First-principles data

1. TaV3C4 in Pm-3m, cubic: DFT-PBEsol cell volume 75.25 Å³, number of atoms in the cell 8, volume per atom 9.407 Å³
2. NiAgMn3 in Cm: DFT-PBEsol conventional cell volume 134.8 Å³, number of formula units Z 2
3. La4Zn3O9 in P2_1/c, monoclinic: DFT-PBEsol cell volume V 992.0 Å³, number of formula units Z 4
4. WCrGe2Si2 in Amm2, orthorhombic: DFT-r2SCAN cell volume (12 atoms) 162.4 Å³
5. RbKZnSi in Amm2, orthorhombic: DFT-PBEsol conventional cell volume (Z = 4) 502.6 Å³
6. AlGaTe3 in Cc, monoclinic: DFT-HSE06 unit-cell volume (20 atoms) 649.8 Å³
7. NiCr2ReO6 in R-3, rhombohedral: r2SCAN+U cell volume (hexagonal axes, 30 atoms) 328.8 Å³
8. Ti2RuO5 in Pmn2_1, orthorhombic: r2SCAN+U unit cell volume 852.8 Å³, number of formula units Z 10
9. Sc2Ni3Al4Si6 in I4/mmm, tetragonal: DFT-PBE volume of the conventional unit cell (Z = 2) 457.2 Å³
10. ZnNi2MnO6 in R3: r2SCAN+U volume of the conventional unit cell (hexagonal axes) 283.2 Å³, number of formula units Z 3, volume per atom 9.440 Å³
11. zinc-blende ZnO: DFT-PBE unit cell volume (8 atoms) 99.18 Å³
12. Hf4AlN2Te in P-6m2, hexagonal: LAK unit cell volume 132.6 Å³, number of formula units Z 1